When TiPtNi2Si4 (Pm) is calculated with PBEsol, the conventional cell volume is 108.4 Å³ and the number of atoms in the cell is 8.
When PdPt2Fe9 (P4/mmm, no. 123) is calculated with PBE, the conventional cell volume (Z = 1) is 155.8 Å³ and the volume per atom is 12.98 Å³.
When Tc8Mn3Cu3Ca2O24 (Pmmm, no. 47) is calculated with r2SCAN+U, the conventional cell volume is 432.8 Å³ and the number of atoms in the cell is 40.
When PuCaO4 (R-3m, no. 166) is calculated with PBEsol+U, the conventional cell volume (hexagonal axes, 18 atoms) is 228.0 Å³ and the volume per atom is 12.67 Å³.
When InPd2La2 (P4/mbm, no. 127) is calculated with PBE, the conventional cell volume (10 atoms) is 252.1 Å³ and the volume per atom is 25.21 Å³.
When RuMgO4F (C2/m, no. 12) is calculated with HSE06, the conventional cell volume (Z = 4) is 436.9 Å³.
We ran PBEsol on half-Heusler SnPtMg and found that its conventional cell volume (Z = 4) is 247.5 Å³ and its volume per atom is 20.63 Å³.
We ran r2SCAN on OsTi7Ga8O28 (P1, no. 1) and found that its conventional cell volume (44 atoms) is 550.0 Å³.
When BaSiTe3 (P-1, no. 2) is calculated with MS0, the conventional cell volume (Z = 2) is 387.1 Å³ and the volume per atom is 38.71 Å³.
We ran r2SCAN+rVV10 on PON (phosphoryl nitride) (Fmm2, no. 42) and found that its conventional cell volume (72 atoms) is 1108 Å³.
When TiZrS2 (Pmma, no. 51) is calculated with PBEsol, the conventional cell volume (8 atoms) is 126.1 Å³.
When W3MoC4 (P-6m2) is calculated with revTPSS, the conventional cell volume is 83.01 Å³ and the number of formula units Z is 1.
When VLa4P2Se (P2/m, no. 10) is calculated with MACE-MPA-0 (machine-learned potential) (remark: not the ground state), the conventional cell volume (Z = 1) is 228.5 Å³.
We ran PBE on Mn3K4F12 (I4/mmm, no. 139) and found that its conventional cell volume (Z = 2) is 594.3 Å³.
When B27 titanium monosilicide is calculated with PBEsol, the conventional cell volume is 116.0 Å³ and the number of atoms in the cell is 8.
When Ru4NbTa3 (I4/mmm, no. 139) is calculated with PBEsol, the conventional cell volume is 248.7 Å³ and the number of formula units Z is 2.
We ran PBEsol on Tl2PdClBr3 (Amm2) and found that its conventional cell volume (14 atoms) is 448.2 Å³ and its volume per atom is 32.02 Å³.
When LaYCrO6 (Pc) is calculated with r2SCAN, the conventional cell volume (18 atoms) is 251.5 Å³.
We ran PBEsol on YCBr (C2/m, no. 12) and found that its conventional cell volume is 260.3 Å³, its number of formula units Z is 4 and its volume per atom is 21.69 Å³.
When CuAgCl4 (C2/c, no. 15) is calculated with r2SCAN+rVV10, the conventional cell volume is 553.7 Å³ and the number of atoms in the cell is 24.
We ran r2SCAN+rVV10 on Hg2GeBi4 (P21/m) and found that its conventional cell volume is 2208 Å³ and its number of formula units Z is 10.
We ran r2SCAN on Mo5Ti5Ge2B4 (I4, no. 79) and found that its conventional cell volume is 415.4 Å³ and its number of formula units Z is 2.
We ran PBEsol on Mg3S2Se (Immm, no. 71) and found that its conventional cell volume is 220.0 Å³ and its number of formula units Z is 2.
When Cu3TaSe4 (copper tantalum selenide) (P-43m, no. 215) is calculated with TM, the conventional cell volume is 170.4 Å³, the number of formula units Z is 1 and the volume per atom is 21.30 Å³.
When B2 NiMn (Pm-3m) is calculated with HSE06, the conventional cell volume (2 atoms) is 25.93 Å³.
When BPS4 (I-4) is calculated with MACE-MPA-0 (machine-learned potential), the conventional cell volume (Z = 2) is 233.8 Å³.
When Pb3SnMg4Sr4 (Pm, no. 6) is calculated with PBEsol, the conventional cell volume (Z = 1) is 354.3 Å³ and the volume per atom is 29.53 Å³.
When LuO (lutetium monoxide) (P6_3/mmc, no. 194) is calculated with PET-OMat-S (machine-learned potential), the conventional cell volume is 52.68 Å³ and the number of formula units Z is 2.
When HfNiKF7 (Cmcm, no. 63) is calculated with PBE+U, the conventional cell volume (40 atoms) is 580.0 Å³.
When AgGaTe2 (silver gallium ditelluride) (R-3m, no. 166) is calculated with r2SCAN, the conventional cell volume (hexagonal axes, 12 atoms) is 297.5 Å³.
We ran r2SCAN on Ba2CrNpO6 (P4/mbm) and found that its conventional cell volume is 286.8 Å³ and its number of formula units Z is 2.
We ran PBEsol on CuSO4·5H2O (P-1, no. 2) and found that its conventional cell volume (42 atoms) is 359.9 Å³ and its volume per atom is 8.570 Å³.